PET-OMat-S (machine-learned potential) run on LaPd2Ga in R-3m, No. 166 finished: unit cell volume (hexagonal axes) = 251.9 Å³, number of atoms in the cell = 12, volume per atom = 20.99 Å³
r2SCAN run on Pb2Zn3S2Te3 in R3m, No. 160 finished: cell volume (hexagonal axes, Z = 3) = 923.6 Å³
r2SCAN+SOC run on ThPb2 in P4/nmm, No. 129 finished: unit-cell volume (Z = 2) = 186.1 Å³
r2SCAN run on SrIrFeB2 in I-4m2, No. 119 finished: cell volume V (10 atoms) = 154.5 Å³
PBEsol run on Mn2AgSnTe4 in I-42m, No. 121 finished: unit cell volume (16 atoms) = 498.6 Å³
r2SCAN+rVV10 run on Cu3In2GaSe6 in C2, No. 5 finished: unit cell volume = 1117 Å³, number of atoms in the cell = 48
HSE06 run on Mg2AgGaTe3Se in Cc finished: unit-cell volume = 978.6 Å³, number of formula units Z = 4, volume per atom = 30.58 Å³
PBEsol run on Zn2SeTe in R3m, No. 160 finished: unit-cell volume (hexagonal axes) = 300.0 Å³, number of formula units Z = 3, volume per atom = 25.00 Å³
SevenNet-0 (machine-learned potential) run on ordered AgBr0.5Cl0.5 in P4/mmm, No. 123 finished: unit cell volume (4 atoms) = 95.15 Å³, volume per atom = 23.79 Å³
r2SCAN run on Sc2YN3 in I4/mmm, No. 139 finished: unit cell volume = 150.8 Å³, number of formula units Z = 2
r2SCAN run on CuBeTiPN4 in I-4, No. 82 finished: cell volume V (16 atoms) = 153.6 Å³
PBEsol run on Ti4WN5 in Immm, No. 71 finished: cell volume V (Z = 2) = 188.6 Å³
PBEsol run on Cd2Mg2SeTe3 in R3m finished: cell volume (hexagonal axes) = 767.5 Å³, number of formula units Z = 3
EAM (force field) run on Fe2CoNi in R3m, No. 160 finished: cell volume V (hexagonal axes) = 135.9 Å³, number of formula units Z = 3
r2SCAN run on Mn8H5 in P-3m1, No. 164 finished: conventional cell volume (Z = 1) = 122.2 Å³
PBEsol run on NaGaGeS4 in I-4, No. 82 finished: unit cell volume (Z = 2) = 333.5 Å³
BEEF-vdW run on α-TeO2 in P4_12_12, No. 92 finished: unit-cell volume = 194.4 Å³, number of atoms in the cell = 12
optB88-vdW run on Sr3AsSb in Pmmn, No. 59 finished: volume of the conventional unit cell (Z = 2) = 351.9 Å³
r2SCAN+U run on Nb2VO4 in Pnnm, No. 58 finished: volume of the conventional unit cell = 161.4 Å³, number of atoms in the cell = 14
PET-OMat-S (machine-learned potential) run on NaNiSe2 in C2/c, No. 15 (remark: doubtful: it relaxed to a cell whose proportions differ from the given one's by over 8%) finished: volume of the unit cell (Z = 4) = 344.8 Å³, volume per atom = 21.55 Å³
r2SCAN+rVV10 run on MoCoPd3P5 in Pbca, No. 61 finished: conventional cell volume (Z = 8) = 1163 Å³, volume per atom = 14.54 Å³
MACE-MPA-0 (machine-learned potential) run on CaMnOS in Pmmm, No. 47 finished: cell volume (Z = 1) = 74.98 Å³
HSE06 run on KNaTeO3 in P-3, No. 147 finished: cell volume (Z = 2) = 211.0 Å³, volume per atom = 17.58 Å³
PBEsol run on Hf5As4 in I4/m finished: unit cell volume (Z = 2) = 393.5 Å³, volume per atom = 21.86 Å³
SevenNet-0 (machine-learned potential) run on Co5PtCu in I4mm, No. 107 finished: volume of the unit cell = 164.5 Å³, number of atoms in the cell = 14
r2SCAN+SOC run on LaMo2Si2C in P4/mmm, No. 123 finished: conventional cell volume (Z = 1) = 98.30 Å³
HSE06+D3 run on GaAlSb2 in R3m, No. 160 finished: cell volume (hexagonal axes) = 334.6 Å³, number of formula units Z = 3
r2SCAN+rVV10 run on BePO3F in P2_1, No. 4 finished: unit-cell volume (Z = 2) = 132.8 Å³
r2SCAN+SOC run on TiAl6 in C2/m, No. 12 finished: unit cell volume = 226.3 Å³, number of atoms in the cell = 14
PET-MAD-S 1.6 (machine-learned potential) run on KAsF6 in R-3, No. 148 finished: unit-cell volume (hexagonal axes) = 329.1 Å³, number of atoms in the cell = 24
BEEF-vdW run on ZrSeS in P3m1 finished: unit cell volume (3 atoms) = 79.20 Å³
TM run on Pd2CuSn in P4/mmm, No. 123 finished: conventional cell volume (4 atoms) = 60.44 Å³